| compound | space group | system | measured | functional | remark | result |
|---|---|---|---|---|---|---|
| Mn2Na4O5 | Fddd | at 600 K | - | r2SCAN+U | - | lattice thermal conductivity within one 100 nm grain (a) 6.4 W/(m K); lattice thermal conductivity within one 100 nm grain (b) 2.2 W/(m K); lattice thermal conductivity within one 100 nm grain (c) 2.8 W/(m K) |
| Zr2Ta3Ge4 | P21/c | - | - | r2SCAN meta-GGA | - | volume 17.4 Å³/atom |
| Ru5Ta4V | P4/mmm | - | - | r2SCAN meta-GGA | - | interband ε2 (3 eV) 29; interband ε2 (5 eV) 15 |
| BF8Sb | Cmcm | scheme: MBD-FI, parts: molecules | - | HSE06 without dispersion (on r2SCAN+rVV10's structures) | - | lattice energy in HSE06 without a dispersion term -14.7 kJ/mol |
| H8O8PtSr2 | P21/c | - | - | r2SCAN meta-GGA | - | strongest infrared line 3001 cm-1; strongest infrared line's intensity 2727 km/mol; total infrared intensity 13392 km/mol; highest polar longitudinal frequency 3762 cm-1 |
| SiO2/Si(111):P_Si, interface site, abrupt model | - | 1.95×10¹⁴ per cm² | - | r2SCAN meta-GGA | includes band bending; an idealized interface; this method failed its lab check | potential step from the dopant (rise of SiO2's bands against Si's) -0.68 eV |
| Cl3MnTl | Pnma | - | Cl3MnTl (phase not stated): density 4.76 g/cm³ (immersion in toluene) | r2SCAN+U | - | energy above hull 9 meV/atom; density 4.80 g/cm³; formation energy with spin-orbit coupling -1.436 eV/atom |
| rock-salt AmP | - | - | - | r2SCAN meta-GGA | - | colour CIELAB (L*) 62; colour CIELAB (a*) 5; colour CIELAB (b*) 1; colour CIELAB (C*) 5 |
| CoGaNb | P-62m | - | - | r2SCAN meta-GGA | - | electrons per atom (filled shells, Nb 4d) 4.3; band centre from the Fermi level (filled shells, Nb 4d) -2.77 eV; electrons per atom (filled shells, Co 3d) 7.8; band centre from the Fermi level (filled shells, Co 3d) -2.32 eV; electrons per atom (filled shells, Ga 4s) 1.1; band centre from the Fermi level (filled shells, Ga 4s) -7.54 eV |
| BaIn2Y | P4/mmm | La_Ba center, 1 in 8 | - | GGA-PBEsol | - | substitution energy 0.11 eV |
| IrN16Nb15 | Fmm2 | - | - | r2SCAN meta-GGA | - | volume 10.7 Å³/atom |
| La3Y4 | I4/mmm | - | - | r2SCAN meta-GGA | - | plasma frequency 2.59 eV; rms Fermi velocity 3.14 ×10⁵ m/s; resistivity times mean free path 24.5 ×10⁻¹⁶ Ω m²; lowest plasma frequency 0.81 eV; highest plasma frequency 3.12 eV; resistivity times mean free path along best axis 16.9 ×10⁻¹⁶ Ω m² |
| Ba2CsO5Pu | Immm | - | - | r2SCAN shifted to the HSE06 gap | - | refractive index at long wavelengths 1.94; electronic permittivity 3.77; refractive index at 589 nm 1.99; birefringence at long wavelengths 0.098; birefringence at 589 nm 0.106; Abbe number 27 |
| F6NaRu | R-3 | -0.5% biaxial strain in the (0001) plane | - | GGA-PBEsol | doubtful: it relaxed to a cell whose proportions differ from the given one's by over 8% | lowest optical phonon at the zone centre (negative if imaginary) 43.91 cm⁻¹ |
| CRhV2 | P63/mmc | - | - | r2SCAN meta-GGA | - | volume 11.4 Å³/atom |
| Hf2In3 | Fdd2 | - | - | r2SCAN meta-GGA | - | interband ε2 (0.5 eV) 51; interband ε2 (0.75 eV) 34; interband ε2 (1 eV) 32; interband ε2 (1.25 eV) 25; interband ε2 (1.5 eV) 29; interband ε2 (2 eV) 23 |
| La6Rh2O | P21/c | - | - | r2SCAN meta-GGA | - | mean Bader basin volume (La) 28.8 Å³; mean Bader basin volume (Rh) 31.8 Å³; mean Bader basin volume (O) 13.9 Å³ |
| Ag4GaZn4 | I4/mmm | - | - | r2SCAN meta-GGA | - | mean Bader basin volume (Ag) 17.5 Å³; mean Bader basin volume (Zn) 14.0 Å³; mean Bader basin volume (Ga) 15.1 Å³ |
| Ba2P3Pd7Zn | I-4m2 | - | - | r2SCAN meta-GGA | - | permittivity at 633 nm (ε1) 0.91; permittivity at 633 nm (ε2) 15 |
| SiC2N4(110) with a RbHoO2(0001) overlayer | - | - | - | r2SCAN+rVV10 with HSE06 band edges | 4f levels left out | valence offset (film less substrate) 1.57 eV; conduction offset (film less substrate) 1.07 eV |
| Eu6O12Te | R-3 | - | - | r2SCAN meta-GGA | - | shear modulus 65.7 GPa; Young's modulus 170 GPa; Poisson ratio 0.30; density 7.48 g/cm³; hydrostatic bulk modulus 139 GPa; universal anisotropy index 0.06 |
| TiMnIrGe | F-43m | - | - | r2SCAN meta-GGA | - | static dielectric constant 51.4 |
| rhombohedral LiNbO3 | R3c | P_Nb center | - | HSE06 hybrid DFT | - | transition level above valence band (+4/+2) 1.50 eV; transition level below conduction band (+4/+2) 3.63 eV; transition level above valence band (+2/0) 1.90 eV; transition level below conduction band (+2/0) 3.22 eV |
| K2PtSe2 | Immm | at 300 K | - | r2SCAN+rVV10 | - | frequency below which heat is carried (50%) 46 cm-1; frequency below which heat is carried (90%) 108 cm-1 |